r2SCAN with HSE06 band edges run on Er3 K4 O8 Sc1 (R-3m), Er_Sc, at the allowed chemical potentials that minimize its formation energy (remark: Its formation energy is below zero at every Fermi level, so either the crystal takes up this defect in bulk, or a competing phase that would limit it isn't listed) finished: formation energy (charge 0, Fermi level at VBM) = -0.12 eV
hybrid DFT (HSE06) run on Cu2 Ni1 O24 P6 Ti3 (P1) finished: calculated energy gap = 2.40 eV
DFT (r2SCAN) run on Ag20Bi3RuF32 (I-4) finished: calculated energy gap = 1.63 eV
DFT (r2SCAN) run on Al6 Ba1 Co2 Ga3 (P6/mmm) finished: electric field gradient (EFG) V_zz at aluminum nuclei = 1.24 ×10²¹ V/m², EFG asymmetry parameter η at the Al site = 0.52, magnitude of e²qQ/h at the Al site = 4.40 MHz, highest nuclear quadrupole resonance frequency of aluminum = 1.26 MHz
DFT (r2SCAN) run on Ca1 Mg2 O4 V1 (Cmmm) (remark: not the ground state) finished: net spin moment = 0.38 μB/atom
DFT (r2SCAN) run on Ba1 Cl1 O2 Sb1 (Cmcm), at 600 kelvin finished: third- to second-order force ratio F_3/F_2 in percent at classical thermal displacements = 23, Γ_4ph as a percentage of Γ_total for heat-carrying phonons = 13, tunnelling contribution as a percentage of thermal conductivity = 10
r2SCAN+rVV10 run on rhombohedral Ba2NF (10-14)/tetragonal Mg2NF (001) finished: interfacial work of separation = 1.33 J/m^2, shortest interatomic distance across the interface = 2.05 Å, interface dipole barrier = -1.19 eV
DFT (r2SCAN) run on Ag1 F4 Na2 (P21/c) finished: average second-order on-site IFC of Na atoms = 62 N/m, average second-order on-site IFC of Ag atoms = 237 N/m, average second-order on-site IFC of F atoms = 87 N/m
DFT (r2SCAN) run on Ga1 In1 Mg2 Sc2 (P-6m2) finished: closest Mg–Ga contact distance = 2.72 Å, closest Mg–In contact distance = 2.72 Å, closest Sc–Mg contact distance = 3.16 Å
N12 run on Cu1 K1 O1 (Cmcm) (remark: doubtful) finished: orientationally averaged effective hole mass (harmonic average) = 0.930 m_0
DFT (r2SCAN) run on Mn3 Rh4 Sn1 (I4/mmm) finished: color coordinate L* = 77, redness (a*) = -1, CIE b* = 9, chroma (C*_ab) = 9
DFT (r2SCAN) run on Fe1 Pd2 Pt8 (C2/m) finished: 3d-projected local density of states at the Fermi level per eV per iron atom = 0.32, 4d-projected local density of states at the Fermi level per eV per palladium atom = 0.95, 5d-projected local density of states at the Fermi level per eV per platinum atom = 1.00